R-3m YOF(0001) on I4/mmm Ca4P2O(001) / r2SCAN+rVV10 / work of separation: 0.512 J/m² / shortest interfacial contact distance: 2.29 Å / potential step due to the interface dipole: -0.345 eV
Au2CuIn2Ni (P3m1) / DFT (PBEsol) / ΔEf: -0.05 eV atom⁻¹
Al3AsGaN3 (P3m1), -1.6% biaxial strain parallel to (0001) / r2SCAN meta-GGA (remark: doubtful) / energy relative to the unstrained structure: 6.231 meV atom⁻¹
Ta4Ga2C (Pbam) / r2SCAN meta-GGA / reflectivity at 450 nm: 48 % / reflectivity at 550 nm: 49 % / reflectivity at 633 nm: 50 % / reflectivity at 650 nm: 50 %
IrNNa2 (P3121) / r2SCANh / magnetization M: 0.00 μB per atom
a-BC:H (8 at.% B, 86 at.% C and 6 at.% H, ρ = 3.199 g/cm³) / r2SCAN+rVV10 (remark: a learned potential made the glass; the glass is under strong stress; this method failed its lab check; its conductivities tend to be low) / AF thermal conductivity at 100 K: 0.434 W/(m·K) / AF thermal conductivity at 150 K: 0.892 W/(m·K) / AF thermal conductivity at 200 K: 1.39 W/(m·K) / AF thermal conductivity at 250 K: 1.87 W/(m·K) / AF thermal conductivity at 400 K: 2.96 W/(m·K) / AF thermal conductivity at 500 K: 3.40 W/(m·K)
Ga5Gd3O12 garnet / r2SCAN and HSE06 / ωLO,max: 707 cm^-1
AgCd2AlO4 (I-42m), O vacancy / DD-RSH-CAM (remark: further charges may be stable) / E(2+/0) - E_VBM: 1.78 eV / E_CBM - E(2+/0): 0.68 eV
H4Rb2Zn (Pnma), copper on the zinc site (Cu_Zn) / HSE06 hybrid DFT / E(+/0) - E_VBM: 2.56 eV / E_CBM - E(+/0): 2.63 eV / E(0/-) - E_VBM: 2.76 eV / E_CBM - E(0/-): 2.44 eV
C2H8Cl2N4NiS2 (Cc) / r2SCAN+rVV10 / elastic constant C46: -0.7 GPa
Co2MgNa3O6 (C2) / r2SCAN+U / electron band mass: 6.60 m0
GaInLi2Se4 (I-4) / DD-r2SCANH with spin-orbit coupling / DD-r2SCANH minimum direct gap minus fundamental gap: 0.00 eV
AuF3Sn (P3) / r2SCAN+rVV10 / density: 7.64 g cm⁻³ / ΔE vs. competing phases: 77 meV atom⁻¹ / cohesive energy per atom: 4.03 eV atom⁻¹ / total DOS at the Fermi energy: 0.06 per eV per atom
CrKNa2O4 (I222) / r2SCAN+U / zz component of the K electric-field-gradient tensor in its principal axis system: -0.36 ×10²¹ V/m² / K-site field-gradient asymmetry parameter: 0.51 / magnitude of CQ(K): 0.528 MHz / highest nuclear quadrupole resonance frequency of potassium: 0.275 MHz / zz component of the Na electric-field-gradient tensor in its principal axis system: 1.99 ×10²¹ V/m² / Na-site field-gradient asymmetry parameter: 0.09
Cu2GaRh (F-43m) / r2SCAN meta-GGA / bare intraband plasma frequency ħω_p: 7.05 eV / lowest plasmon frequency: 14.44 eV / LSPR quality factor −ε′/ε″ (λ = 633 nm): 0.57 / solar-weighted absorptance of an optically thick sample: 33 % / visible transmittance T_vis at a film thickness of 10 nm: 34 % / average interband contribution to Im(ε) in the 800–2500 nm range: 15
CdCoNiPb (F-43m) / r2SCAN meta-GGA / magnetization M: 0.42 μB per atom